DFT results

With r2SCAN+D3(BJ), we obtain for Nb3SnS8 (P-3m1) (remark: doubtful: the cell and its end members may not have kept one structure) an energy of mixing from SnS2 and NbS2 in the P-3m1 structure of 73.49 meV/atom.